{"formula": "TiAuAl", "sg": "P6₃/mmc", "case": "neutral titanium monovacancy, Ti-rich", "xc": "r2SCAN", "formation energy of the unrelaxed defect [eV]": 1.74, "Δμ_tot [μB]": 1.3}
{"formula": "Sr₃(BO₃)P", "sg": "P6₃/mmc", "case": "neutral phosphorus monovacancy, P-rich", "xc": "r2SCAN", "formation energy of the unrelaxed defect [eV]": 4.84, "Δμ_tot [μB]": 1}
{"formula": "LaRuSn₃", "sg": "Pm3̄n", "case": "neutral lanthanum monovacancy, site 2a at 0 0 0, La-rich", "xc": "r2SCAN", "formation energy of the unrelaxed defect [eV]": 1.93, "Δμ_tot [μB]": 0.0}
{"formula": "Lu₂BiO₂", "sg": "I4/mmm", "case": "neutral bismuth monovacancy, Bi-rich", "xc": "r2SCAN", "formation energy of the unrelaxed defect [eV]": 1.61}
{"formula": "Ba₂Mg₁₂Al₅", "sg": "R3̄m", "case": "neutral aluminum monovacancy, site 9d at 0.5 0 0.5, Al-rich", "xc": "r2SCAN", "formation energy of the unrelaxed defect [eV]": 0.88}
{"formula": "Zr₂CS MAX phase", "case": "neutral carbon monovacancy, C-rich", "xc": "r2SCAN", "formation energy of the unrelaxed defect [eV]": 3.53, "Δμ_tot [μB]": 0.0}
{"formula": "AlV3O9", "sg": "C2/c", "case": "neutral O vacancy, site 8f at 0.17 0.04 0.85, O-rich", "xc": "r2SCAN", "formation energy of the unrelaxed defect [eV]": 5.47, "Δμ_tot [μB]": 2}
{"formula": "ZrSi2-type HfGe₂", "case": "neutral hafnium monovacancy, Hf-rich", "xc": "r2SCAN", "formation energy of the unrelaxed defect [eV]": 2.67}
{"formula": "La6Cu2C", "sg": "P21/c", "case": "neutral La vacancy, site 4e at 0.12 0.2 0.44, La-rich", "xc": "r2SCAN", "formation energy of the unrelaxed defect [eV]": 2.42}
{"formula": "stannite Cu₂CdGeSe₄", "case": "neutral germanium monovacancy, Ge-rich", "xc": "r2SCAN", "formation energy of the unrelaxed defect [eV]": 3.04}
{"formula": "BaSn₂", "sg": "P3̄m1", "case": "neutral barium monovacancy, Ba-rich", "xc": "r2SCAN", "formation energy of the unrelaxed defect [eV]": 2.94, "Δμ_tot [μB]": 0.0}
{"formula": "orthorhombic La₂TiO₅", "case": "neutral lanthanum monovacancy, site 4c at 0.14 0.25 0.56, La-rich", "xc": "r2SCAN", "formation energy of the unrelaxed defect [eV]": 15.36, "Δμ_tot [μB]": 1}
{"formula": "Sc₂Mo₃O₁₂", "sg": "Pbcn", "case": "neutral molybdenum monovacancy, site 4c at 0 0.98 0.25, Mo-rich", "xc": "r2SCAN", "formation energy of the unrelaxed defect [eV]": 18.42, "Δμ_tot [μB]": 2}
{"formula": "scheelite-type ScVO₄", "sg": "I4₁/a", "case": "neutral scandium monovacancy, Sc-rich", "xc": "r2SCAN", "formation energy of the unrelaxed defect [eV]": 15.95, "Δμ_tot [μB]": 1}
{"formula": "SrNiRhSn₂", "sg": "P4/nmm", "case": "neutral rhodium monovacancy, Rh-rich", "xc": "r2SCAN", "formation energy of the unrelaxed defect [eV]": 1.70, "Δμ_tot [μB]": 0.0}
{"formula": "CrNb₄S₈", "sg": "P6₃/mmc", "case": "neutral chromium monovacancy, Cr-rich", "xc": "r2SCAN", "formation energy of the unrelaxed defect [eV]": 2.65, "Δμ_tot [μB]": 3.4}
{"formula": "γ-Na₂B₄O₇", "case": "neutral boron monovacancy, site 2i at 0.27 0.11 0.72, B-rich", "xc": "r2SCAN", "formation energy of the unrelaxed defect [eV]": 11.00, "Δμ_tot [μB]": 1}
{"formula": "shandite-type Co₃Sn₂S₂", "case": "neutral sulfur monovacancy, S-rich", "xc": "r2SCAN", "formation energy of the unrelaxed defect [eV]": 2.88, "Δμ_tot [μB]": 0.1}
{"formula": "Gd₃YO₆", "sg": "R3̄", "case": "neutral gadolinium monovacancy, Gd-rich", "xc": "r2SCAN", "formation energy of the unrelaxed defect [eV]": 15.11, "Δμ_tot [μB]": 6}
{"formula": "MAX-phase Ti₂GaN", "case": "neutral gallium monovacancy, Ga-rich", "xc": "r2SCAN", "formation energy of the unrelaxed defect [eV]": 2.86}
{"formula": "BaSb₂F₁₂", "sg": "P1̄", "case": "neutral antimony monovacancy, Sb-rich", "xc": "r2SCAN+rVV10", "formation energy of the unrelaxed defect [eV]": 19.28, "Δμ_tot [μB]": 1}
{"formula": "TmRh3C", "sg": "Pm-3m", "case": "neutral Rh vacancy, Rh-rich", "xc": "r2SCAN", "formation energy of the unrelaxed defect [eV]": 1.81, "change in total magnetic moment excluding 4f moments [μB]": 0.0}
{"formula": "BaTm2O4", "sg": "Pnma", "case": "neutral Ba vacancy, Ba-rich", "xc": "r2SCAN", "formation energy of the unrelaxed defect [eV]": 9.36}
{"formula": "MnCoGe", "sg": "Pnma", "case": "neutral cobalt monovacancy, Co-rich", "xc": "r2SCAN", "formation energy of the unrelaxed defect [eV]": 1.14, "Δμ_tot [μB]": -0.4}
{"formula": "CaAg11Zn", "sg": "C2/m", "case": "neutral Zn vacancy, Zn-rich", "xc": "r2SCAN", "formation energy of the unrelaxed defect [eV]": 1.01, "Δμ_tot [μB]": 0.0}
{"formula": "ZrTi₃N₄", "sg": "Pm3̄m", "case": "neutral titanium monovacancy, Ti-rich", "xc": "r2SCAN", "formation energy of the unrelaxed defect [eV]": 3.67, "Δμ_tot [μB]": 0.0}
{"formula": "NiPt3Si4", "sg": "P21/m", "case": "neutral Si vacancy, site 2e at 0.82 0.25 0.04, Si-rich", "xc": "r2SCAN", "formation energy of the unrelaxed defect [eV]": 0.77, "Δμ_tot [μB]": 0.0}
{"formula": "Y₃ScSb₂", "sg": "Ibam", "case": "neutral yttrium monovacancy, site 4a at 0 0 0.25, Y-rich", "xc": "r2SCAN+rVV10", "formation energy of the unrelaxed defect [eV]": 1.42, "Δμ_tot [μB]": -1.9}
{"formula": "WSeS", "sg": "P3̄m1", "case": "neutral tungsten monovacancy, W-rich", "xc": "r2SCAN+rVV10", "formation energy of the unrelaxed defect [eV]": 6.24, "Δμ_tot [μB]": 0.0}
{"formula": "Sc₆TeO₁₂", "sg": "R3̄", "case": "neutral oxygen monovacancy, site 18f at 0.03 0.19 0.88, O-rich", "xc": "r2SCAN", "formation energy of the unrelaxed defect [eV]": 4.66, "Δμ_tot [μB]": 0.0}
{"formula": "Cu2MgSiS4", "sg": "Pmn21", "case": "neutral S vacancy, site 2a at 0 0.36 0.89, S-rich", "xc": "r2SCAN", "formation energy of the unrelaxed defect [eV]": 4.09, "Δμ_tot [μB]": 0.0}
{"formula": "SrSn2O3", "sg": "Pcca", "case": "neutral Sn vacancy, Sn-rich", "xc": "r2SCAN+rVV10", "formation energy of the unrelaxed defect [eV]": 5.74, "Δμ_tot [μB]": 2}